First-principles data

Task: estimate the r2SCAN result for Ga6In2Zn (P2/m).
Answer: absorption of a small sphere in water (400 to 700 nm) 4.3 μm²/μm³ and absorption of a small sphere in water (700 to 1350 nm) 1.2 μm²/μm³

Q: What does r2SCAN+rVV10 shifted to the HSE06 gap give for CaMg2SbAs (P3m1)?
A: The refractive index at long wavelengths is 2.95, the electronic permittivity is 8.68, the refractive index at 589 nm is 3.43, the birefringence at long wavelengths is 0.077, the birefringence at 589 nm is 0.139 and the onset of direct absorption at 1 per μm is 1.97 eV.

Q: What does r2SCAN give for Rh8LaSr3 (R3m)?
A: The states at the Fermi level per eV per atom of its element (Sr 4d) is 0.15, the states at the Fermi level per eV per atom of its element (La 5d) is 0.21, the states at the Fermi level per eV per atom of its element (La 4f) is 0.052 and the states at the Fermi level per eV per atom of its element (Rh 4d) is 1.31.

Q: What does r2SCAN give for OsSc6Te2 (P-62m)?
A: The wavelength (dip in reflectance) is 520 nm and the reflectance (dip in reflectance) is 35 %.

Q: What does PBEsol + spin-orbit coupling give for CuAu-type BiNa?
A: The superconducting gap is 0.056 meV, the London penetration depth is 43 nm, the coherence length is 2600 nm, the Sommerfeld coefficient with phonon enhancement is 2.2 mJ/(K² mol of formula units), the states of both spins at Fermi level is 0.31 per eV per atom and the plasma energy is 5.6 eV.

Q: What does r2SCAN give for TiCs2Ge3O9 (P63/m) (evaluated at temperature T = 600 K)?
A: The frequency below which heat is carried in 100 nm grains (50%) is 49 cm-1 and the frequency below which heat is carried in 100 nm grains (90%) is 312 cm-1.

Task: estimate the r2SCAN result for the (111) surface of LaGe2 (Cmmm) (remark: on the first side of (111), with the saddle 0.34 eV below the gas).
Answer: barrier to splitting gaseous H2O in r2SCAN 0.00 eV

Q: What does PBEsol give for MoWY2Ge2C (Cm) (uniaxially strained by +1.5% along [001])?
A: The volume is 17.8 Å³/atom.

Task: estimate the r2SCAN result for HfTiPdAu (P4mm).
Answer: width of hyperbolic range 0.00 eV and mean interband ε2 from 800 to 2500 nm 38

Task: estimate the r2SCAN+rVV10 with HSE06 band edges result for a NaF (100)/ZnAl2S4 (100) junction.
Answer: valence offset (film less substrate) -2.77 eV and conduction offset (film less substrate) 2.66 eV

Q: What does r2SCAN give for Pu2LiRb3O6 (C2/m)?
A: The nearest neighbours (Pu–O) is 2.23 Å, the nearest neighbours (Li–O) is 2.38 Å and the nearest neighbours (Rb–O) is 2.81 Å.

Q: What does r2SCAN give for Li3NpSn2S6 (C2/m)?
A: The mean Bader basin volume (Li) is 4.0 Å³, the mean Bader basin volume (Np) is 18.9 Å³, the mean Bader basin volume (Sn) is 19.6 Å³ and the mean Bader basin volume (S) is 29.9 Å³.

Q: What does LDA give for ZrNi2Si2 (I4/mmm)?
A: The lowest optical phonon at the zone centre (negative if imaginary) is 175.4 cm⁻¹.

Q: What does HSE06 give for C14H12CdN4OS2 (C2/c)?
A: The theoretical least direct gap is 4.08 eV and the theoretical band gap with spin-orbit coupling is 4.08 eV.

Task: estimate the r2SCAN+rVV10 result for Pnnm Pd2B(010) on Pnma YF3(010), fit 2.
Answer: shortest distance across 2.45 Å and interface dipole 0.327 eV

Q: What does r2SCAN+rVV10 give for the (0 0 1) surface of CdCu2GeTeSe3 (Cm) (terminated by half a plane of Cu over 2 Se and, on the other side, terminated by half a plane of Cu over TeSe)?
A: The mean surface energy is 0.44 J/m² and the mean tensile surface stress averaged over directions is 0.2 N/m.

Task: estimate the r2SCAN+rVV10 result for glassy Si19.7La9.5Mg8.7O62.2 (remark: a learned potential made the glass).
Answer: density 3.78 g/cm³

Task: estimate the r2SCAN result for Hf20Zr6CoC27 (Fm-3m).
Answer: energy of formation -0.96 eV/atom

Task: estimate the r2SCAN result for ZnSr4 (I4/m).
Answer: volume 44.7 Å³/atom

Q: What does r2SCAN give for a neutral Ge vacancy (site 1 of 3) in Fe11Ge5 (Pm-3m) (32-atom cell)?
A: The density of states within about 0.4 eV of the Fermi level is 0.671 states/eV per atom, the spin polarisation near the Fermi level is -44.24 %, the net spin moment of the cell is 54.01 μB and the largest spin moment on one atom is 2.829 μB.

Q: What does r2SCAN+rVV10 give for PtCa3Ba (Pmn21)?
A: The plasma frequency is 1.74 eV, the rms Fermi velocity is 2.78 ×10⁵ m/s, the resistivity times mean free path is 49.0 ×10⁻¹⁶ Ω m², the lowest plasma frequency is 1.50 eV, the highest plasma frequency is 1.90 eV and the resistivity times mean free path along best axis is 41.8 ×10⁻¹⁶ Ω m².

Task: estimate the r2SCAN result for Ga2In (I4/mmm) (+3% [100] uniaxial strain, lateral dimensions fixed).
Answer: theoretical band gap 0.00 eV

Task: estimate the r2SCAN result for Li2NiCuH6 (Fm-3m).
Answer: shear modulus 50 GPa and Young's modulus 124 GPa

Q: What does r2SCAN give for RbKSe (F-43m)?
A: The theoretical smallest direct gap is 2.570 eV.

Q: What does r2SCAN give for Mg3Sr4 (I4/mmm)?
A: The energy of formation is -0.01 eV/atom.

Q: What does r2SCAN give for Pd2PrGe (Pnma)?
A: The electrons per atom (filled shells, Ge 4p) is 2.9 and the band centre from the Fermi level (filled shells, Ge 4p) is -3.27 eV.

Task: estimate the r2SCAN+U result for TiFe2Sr3O9 (P4/mmm).
Answer: wavelength (dip in reflectance) 650 nm and reflectance (dip in reflectance) 17 %

Task: estimate the HSE06 result for NiPt2Ti3Si3 (Imm2).
Answer: mean electron mass 1.19 m_e

Q: What does r2SCAN give for CdCuAgSiSe4 (I-4)?
A: The energy above hull is 12 meV/atom, the cohesive energy is 3.28 eV/atom and the density is 5.44 g/cm³.

Task: estimate the HSE06 + spin-orbit coupling result for hole transport in BiAg5F8 (I-4m2).
Answer: highest power factor over relaxation time (300 K) 10 ×10¹⁰ W/(m K² s), highest power factor over relaxation time (600 K) 20 ×10¹⁰ W/(m K² s) and highest power factor over relaxation time (900 K) 24 ×10¹⁰ W/(m K² s)

Q: What does r2SCAN give for InAlLa2Mg4O2 (I4/mmm)?
A: The lowest optical phonon at the zone centre (negative if imaginary) is -62.36 cm⁻¹.

Q: What does DD-RSH-CAM give for an O self-interstitial (O_i) in monoclinic gallium oxide?
A: The emission width at 300 K (electron capture at charge +1) is 0.99 eV.